{"compound": "RhRu4Y5", "space_group": "P4/mmm", "method": "DFT-r2SCAN", "L* value": 72, "colour parameter a*": 3, "CIELAB b*": 9, "C* (CIELAB color)": 10}
{"compound": "Hf4Co3Ru", "space_group": "I4/mmm", "method": "DFT-r2SCAN", "L* value": 73, "colour parameter a*": -1, "CIELAB b*": -4, "C* (CIELAB color)": 5}
{"compound": "As3CaCu4", "space_group": "P4/mmm", "method": "DFT-r2SCAN", "L* value": 70, "colour parameter a*": -5, "CIELAB b*": -2, "C* (CIELAB color)": 5}
{"compound": "InNiPdY", "space_group": "F-43m", "method": "DFT-r2SCAN", "L* value": 82, "colour parameter a*": -9, "CIELAB b*": 21, "C* (CIELAB color)": 23}
{"compound": "CuFe2Ti3", "space_group": "P4/mmm", "method": "DFT-r2SCAN", "L* value": 75, "colour parameter a*": 2, "CIELAB b*": 1, "C* (CIELAB color)": 2}
{"compound": "Ga2Hf2Pd", "space_group": "P4/mbm", "method": "DFT-r2SCAN", "L* value": 75, "colour parameter a*": -1, "CIELAB b*": 0.00, "C* (CIELAB color)": 1}
{"compound": "Y2Rh3Zn", "space_group": "P63/mmc", "method": "DFT-r2SCAN", "L* value": 80, "colour parameter a*": 1, "CIELAB b*": -1, "C* (CIELAB color)": 1}
{"compound": "La5CO4", "space_group": "Immm", "method": "DFT-r2SCAN", "L* value": 62, "colour parameter a*": 12, "CIELAB b*": 21, "C* (CIELAB color)": 24}
{"compound": "CaIn5Pd3", "space_group": "Cmcm", "method": "DFT-r2SCAN", "L* value": 81, "colour parameter a*": 1, "CIELAB b*": 4, "C* (CIELAB color)": 4}
{"compound": "Au3FeTi8", "space_group": "P4/mmm", "method": "DFT-r2SCAN", "L* value": 82, "colour parameter a*": -1, "CIELAB b*": 3, "C* (CIELAB color)": 3}
{"compound": "Sc2Pt9Bi", "space_group": "P4/mmm", "method": "DFT-r2SCAN", "L* value": 81, "colour parameter a*": 0.00, "CIELAB b*": -2, "C* (CIELAB color)": 2}
{"compound": "Bi4Ca2MgZn", "space_group": "I-4m2", "method": "r2SCAN+rVV10", "L* value": 71, "colour parameter a*": 0.00, "CIELAB b*": -14, "C* (CIELAB color)": 14}
{"compound": "AlPdY", "space_group": "Pnma", "method": "DFT-r2SCAN", "L* value": 80, "colour parameter a*": 0.00, "CIELAB b*": 4, "C* (CIELAB color)": 4}
{"compound": "La3Pd2Sb4", "space_group": "C2/m", "method": "r2SCAN+rVV10", "L* value": 74, "colour parameter a*": 0.00, "CIELAB b*": 3, "C* (CIELAB color)": 3}
{"compound": "AlSrZn11", "space_group": "C2/m", "method": "DFT-r2SCAN", "L* value": 90, "colour parameter a*": -1, "CIELAB b*": -1, "C* (CIELAB color)": 1}
{"compound": "Al5GaZn6", "space_group": "Cmmm", "method": "DFT-r2SCAN", "L* value": 91, "colour parameter a*": -1, "CIELAB b*": -6, "C* (CIELAB color)": 6}
{"compound": "ordered Ba0.25Sr0.75Mg2", "space_group": "P3m1", "method": "DFT-r2SCAN", "L* value": 85, "colour parameter a*": 7, "CIELAB b*": 4, "C* (CIELAB color)": 8}
{"compound": "Au7In2Sb2Zn", "space_group": "I4/mmm", "method": "DFT-r2SCAN", "L* value": 92, "colour parameter a*": -2, "CIELAB b*": 8, "C* (CIELAB color)": 8}
{"compound": "Ga4Y3Zn4", "space_group": "Immm", "method": "DFT-r2SCAN", "L* value": 79, "colour parameter a*": 1, "CIELAB b*": -3, "C* (CIELAB color)": 3}
{"compound": "La3Rh2Si4Zn2", "space_group": "Immm", "method": "DFT-r2SCAN", "L* value": 76, "colour parameter a*": -3, "CIELAB b*": 2, "C* (CIELAB color)": 3}
{"compound": "Sc8As3PSe4", "space_group": "R-3m", "method": "DFT-r2SCAN", "L* value": 60, "colour parameter a*": -1, "CIELAB b*": -6, "C* (CIELAB color)": 6}
{"compound": "AgAlCu", "space_group": "P21/m", "method": "DFT-r2SCAN", "L* value": 77, "colour parameter a*": 10, "CIELAB b*": -2, "C* (CIELAB color)": 10}
{"compound": "In12NiSc4", "space_group": "Im-3m", "method": "DFT-r2SCAN", "L* value": 83, "colour parameter a*": 1, "CIELAB b*": 2, "C* (CIELAB color)": 2}
{"compound": "IrMgSc", "space_group": "I4mm", "method": "DFT-r2SCAN", "L* value": 73, "colour parameter a*": 3, "CIELAB b*": 1, "C* (CIELAB color)": 3}